Calculated properties

With r²SCAN shifted to the HSE06 gap, we obtain for CsPuO2(CO3) (P63/mmc) a threshold energy for direct absorption of 1 per micrometer of 5.58 eV, a theoretical onset–gap separation (E_onset − E_gap) of 1.05 eV, a threshold energy for direct absorption of 10 per micrometer of 7.07 eV, a direct contribution to the absorption coefficient at 589 nm of 0.00 per μm and a maximum theoretical PV efficiency for a 0.5-micrometer-thick absorber (direct absorption only) of 0.0 %.

With r²SCAN, we obtain for SrMgAg4Zn2 (R-3m) an asymmetry parameter of the electric field gradient at Zn of 0.00, an unsigned quadrupole coupling constant (QCC) of Zn of 11.4 MHz and a maximum zinc nuclear quadrupole resonance (NQR) frequency of 3.43 MHz.

With r²SCAN+U, we obtain for orthorhombic CuF6PbRb (Imma) a magnitude of ms(Cu) with SOC of 1.19 Bohr magnetons.

With HSE06 + SOC, we obtain for electrons in CsYMo2O8 (P2/c) a Seebeck coefficient at 300 K and a carrier concentration of 1e+18 cm⁻³ of -641 μV/K, a Seebeck coefficient at 300 K and a carrier concentration of 1e+19 cm⁻³ of -443 μV/K, a Seebeck coefficient at 300 K and a carrier concentration of 1e+20 cm⁻³ of -249 μV/K and a Seebeck coefficient at 300 K and a carrier concentration of 1e+21 cm⁻³ of -92 μV/K.

Calculations on orthorhombic AlBa3Pd3 (Cmcm) with r²SCAN yield a barium 5p occupation number per atom of 6.0, a centre of gravity of the occupied Ba 5p states with respect to the Fermi energy of -13.95 eV, a palladium 4d occupation number per atom of 9.6, a centre of gravity of the occupied Pd 4d states with respect to the Fermi energy of -2.83 eV, an aluminum 3p occupation number per atom of 2.4 and a centre of gravity of the occupied Al 3p states with respect to the Fermi energy of -2.14 eV.

With r²SCAN+rVV10, we obtain for a trigonal Ag2Br6Cd4I18Mg7(10-11) slab (P312) a surface energy σ of 0.2 J/m2.

With r²SCAN, we obtain for LaMg6Ge2 (P4/mmm) an unsigned quadrupole coupling constant (QCC) of Ge of 43.4 MHz and a maximum germanium nuclear quadrupole resonance (NQR) frequency of 7.24 MHz.

With r²SCAN+rVV10, we obtain for a monoclinic Ag2Al2Se3Te(110) slab (C2) (top layer Te, then Al, from the bulk band edges) a surface IP of 5.8 eV.

Calculations on orthorhombic AgAl3Ti2 (Cmmm) with PET-OMat-S (machine-learned potential) yield a volume of 16 Å3/atom.

With LDA, we obtain for hexagonal AlCuY (P-62m) an electronic density of states near the Fermi level (within about 0.2 eV) of 0.524 states/eV per atom.

With r²SCAN, we obtain for Ti5Cu8Ga3 (Pmmm) a ΔEf of -0.2 eV atom⁻¹.

With r²SCAN+rVV10, we obtain for 1T-niobium ditelluride a shear modulus of 24.8 GPa, a tensile modulus of 60.0 GPa, a Poisson's ratio ν of 0.21, a ρ_calc of 7.09 g/cm^3, a bulk modulus (K) of 29.8 GPa and an AU of 2.0. In experiments on NbTe2 (hexagonal), the density is 7.6 g/cm³ (298 K).

With r²SCAN, we obtain for tetragonal GaPt6Zn (P4/mmm) a CIELAB lightness of 83, an a* (CIELAB colour) of -4, a CIELAB yellow-blue coordinate b* of -1 and a C* value in CIELAB color space of 5.

With HSE06, we obtain for SrCaTi4O10 (P1) (-3% biaxial strain in the (100) plane) a theoretical bandgap of 4.6 eV.

With r²SCAN, we obtain for TlInGeF6 (P3m1) a main component Vzz of the EFG tensor at Tl of 2.91 ×10²¹ V/m², an asymmetry parameter of the electric field gradient at Tl of 0.00, a main component Vzz of the EFG tensor at In of 0.80 ×10²¹ V/m², an asymmetry parameter of the electric field gradient at In of 0.00, an unsigned quadrupole coupling constant (QCC) of In of 14.9 MHz and a maximum indium nuclear quadrupole resonance (NQR) frequency of 2.49 MHz.

Calculations on tetragonal Mg2O3Zn (I4/mmm) (+2.4% strain along the [110] axis, no transverse cell relaxation) with AM05 yield a theoretical bandgap of 2.3 eV.

Calculations on tetragonal Ca4NPd2 (I4/mmm) with r²SCAN yield an unscreened intraband plasma energy of 2.99 eV, a minimum unscreened plasma energy over polarizations of 2.24 eV, a lowest plasmon energy of 5.82 eV, a plasmonic quality factor −ε1/ε2 at 633 nm of 0.10, a solar absorptance of an opaque sample of 56 % and a daylight transmission at 10 nm thickness of 37 %.

With r²SCAN+U, we obtain for rhombohedral Cd4CrO8Pa (R3m) a magnitude of ms(Cr) with SOC of 2.43 Bohr magnetons.

With HSE06 + SOC, we obtain for CB electrons in O3-NaO2Rh a Seebeck coefficient at 600 K and a carrier concentration of 1e+18 cm⁻³ of -728 μV/K, a Seebeck coefficient at 600 K and a carrier concentration of 1e+19 cm⁻³ of -529 μV/K, a Seebeck coefficient at 600 K and a carrier concentration of 1e+20 cm⁻³ of -333 μV/K and a Seebeck coefficient at 600 K and a carrier concentration of 1e+21 cm⁻³ of -154 μV/K.

Calculations on orthorhombic LiO2Ru (Pnnm) with r²SCAN yield an unsigned quadrupole coupling constant (QCC) of Ru of 116 MHz, a maximum ruthenium nuclear quadrupole resonance (NQR) frequency of 33.2 MHz, a main component Vzz of the EFG tensor at O of -9.18 ×10²¹ V/m², an asymmetry parameter of the electric field gradient at O of 0.72, an unsigned quadrupole coupling constant (QCC) of O of 5.69 MHz and a maximum oxygen nuclear quadrupole resonance (NQR) frequency of 1.58 MHz.

With r²SCAN, we obtain for a tetragonal Ge2Mg4Sr(100) slab (P42/mnm) (top layer half a layer of Sr, then Mg) an E_vac − EF of 3.2 eV.

With r²SCAN, we obtain for an orthorhombic Co3Ga2Ge2(114) slab (Immm) a surface energy σ of 1.2 J/m2.

Calculations on tetragonal BNbO4 (I-4) with HSE06 yield a softest optical mode frequency at q = 0 (negative if unstable) of 32.33 cm-1.

Calculations on an orthorhombic GePt4Y(001) slab (Pmma) (20.5 Å thick layer) with HISS yield an electronic density of states near the Fermi level (within about 0.2 eV) of 0.246 states/eV per atom.

With r²SCAN+rVV10, we obtain for orthorhombic AuBa2Te3 (Cmcm) a DOS(EF) of 0.43 per eV per atom.

With r²SCAN, we obtain for a monoclinic Bi2O6S(20-1) slab (C2/c) (top layer O, then 2 O, from the bulk band edges) a surface IP of 6.7 eV.

With r²SCAN+rVV10, we obtain for tetragonal La4SbTe3 (I4/mmm) an imaginary part of the interband dielectric function at 3 eV of 5.4 and an imaginary part of the interband dielectric function at 5 eV of 9.4.

With HSE06, we obtain for RhNiCu2Al4 (Imma) (remark: doubtful: it includes the strain energy of another functional's geometry) a ΔEf of -0.6 eV atom⁻¹.

Calculations on LaSe(100)/Y2Ti2O7(100) with r²SCAN+rVV10 yield a shortest distance across the interface of 2.16 angstrom and an interface dipole (ID) of -2.58 eV.

Calculations on hexagonal AcGe2Ir3 (P6/mmm) with r²SCAN yield an average Bader volume per Ac atom of 22.3 Å3, an average Bader volume per Ir atom of 20.2 Å3 and an average Bader volume per Ge atom of 13.1 Å3.

With r²SCAN, we obtain for rhombohedral LaMnPt2 (R-3m) an imaginary part of the interband dielectric function at 3 eV of 15 and an imaginary part of the interband dielectric function at 5 eV of 7.7.

Calculations on a dilute Cu solute in SrMnBi2 (I4/mmm) with r²SCAN+rVV10 (remark: it replaces Mn) yield a heat of solution ΔH_sol at the solubility limit of 0.40 eV and a volume change of the host lattice of -7.8 Å³ per solute atom.